Calculated properties

Cu2Cr2O7 (space group C2/m) by SevenNet-0 (machine-learned potential) (remark: doubtful: it relaxed to a cell whose proportions differ from the given one's by over 8%) -> unit cell volume (Z = 2) 307.0 Å³
Ti6Ir5Pt (space group C2/m) by r2SCAN -> volume of the conventional unit cell (24 atoms) 358.8 Å³
Ba (space group Im-3m) by PBE -> unit cell volume 126.2 Å³, number of atoms in the cell 2
BaCaNi4Ge2 (space group P-6m2) by PBEsol -> unit cell volume 148.2 Å³, number of formula units Z 1, volume per atom 18.52 Å³
TaVCu6Zn4 (space group I4/mmm) by MACE-MPA-0 (machine-learned potential) -> cell volume (24 atoms) 317.8 Å³, volume per atom 13.24 Å³
TiHfCN (space group P4/mmm) by r2SCAN -> unit cell volume 43.92 Å³, number of formula units Z 1
YNb (space group P-6m2) by PBE -> volume of the conventional unit cell 47.14 Å³, number of atoms in the cell 2, volume per atom 23.57 Å³
Ba2PdO2Cl2 (space group I4/mmm) by PBE -> unit-cell volume 298.2 Å³, number of formula units Z 2